Calculations on Cu₂MgGeTe₄ [I-42m, no. 121] with HSEsol yield a net moment of 0.00 μB per formula unit.